DFT results

Sc2GeF8 (space group Imm2) was studied in r2SCAN+rVV10, where its total magnetic moment per formula unit equals 0.00 μB.
Cu3Zn5Al3 (space group R3m) was studied in r2SCAN meta-GGA, where its total magnetic moment per formula unit equals 0.00 μB.
Within r2SCAN meta-GGA, LiNb2Se4 (space group P-3m1) is found to have a total magnetic moment per formula unit of 0.00 μB.
Lu2MgO4 (space group Cmcm) was studied in r2SCAN meta-GGA, where its total magnetic moment per formula unit equals 0.00 μB.
LiAl7O2N6 (space group P-3m1) was studied in r2SCAN meta-GGA, where its total magnetic moment per formula unit equals 0.00 μB.
Within r2SCAN meta-GGA, hexagonal antiperovskite Ba3SbN is found to have a total magnetic moment per formula unit of 0.00 μB.
Ti(CO3)2 (space group P63/mmc) was studied in r2SCAN+rVV10, where its total magnetic moment per formula unit equals 0.00 μB.
Rh4Ge5 (space group P-4c2) was studied in r2SCAN+rVV10, where its total magnetic moment per formula unit equals 0.00 μB.
PbGe2I6 (space group R-3m) was studied in r2SCAN+rVV10, where its total magnetic moment per formula unit equals 0.00 μB.
Within r2SCAN meta-GGA, Sc3Ni6Pb5 (space group Immm) is found to have a total magnetic moment per formula unit of 0.00 μB.
Within r2SCAN meta-GGA, BaLaPd4GeSi3 (space group P4/mmm) is found to have a total magnetic moment per formula unit of 0.00 μB.
Within r2SCAN+U, Y7Mn8SiTe8O48 (space group P1) (remark: the magnetic order is undecided) is found to have a total magnetic moment per formula unit of 9.00 μB.
Within PBEsol+SOC, Fe3MgSn2 (space group P6/mmm) (remark: another spin order may be lower) is found to have a total magnetic moment per formula unit of 5.30 μB.
ZrFe6Ge6 (space group P6/mmm) was studied in r2SCAN meta-GGA, where its total magnetic moment per formula unit equals 0.00 μB.
Within r2SCAN+rVV10, Na2BiInS4 (space group P2/c) is found to have a total magnetic moment per formula unit of 0.00 μB.
CaLuIr3Si (space group R-3m) was studied in r2SCAN meta-GGA, where its total magnetic moment per formula unit equals 0.00 μB.
YCu2Br6 (space group C2/m) was studied in r2SCAN+rVV10 (remark: the magnetic order is undecided), where its total magnetic moment per formula unit equals 1.00 μB.
Sb2O2ClF (space group P-1) was studied in r2SCAN+rVV10, where its total magnetic moment per formula unit equals 0.00 μB.
Na2LiCe3S6 (space group C2/m) was studied in AM05, where its total magnetic moment per formula unit equals 3.0 μB.
Mn5Ga (space group Cmmm) was studied in DFT-LDA (remark: other calculations of this phase find no net moment), where its total magnetic moment per formula unit equals 3.29 μB.
Within r2SCAN+rVV10, Ba2PCl (space group R-3m) is found to have a total magnetic moment per formula unit of 0.00 μB.
Sn5Se6 (space group C2/m) was studied in vdW-DF-cx, where its total magnetic moment per formula unit equals 0.00 μB.
RbNaMg2F6 (space group Cmcm) was studied in r2SCAN meta-GGA, where its total magnetic moment per formula unit equals 0.00 μB.
CrMoSi4C6 (space group P3m1) was studied in AM05 (remark: another spin order may be lower), where its total magnetic moment per formula unit equals 1.94 μB.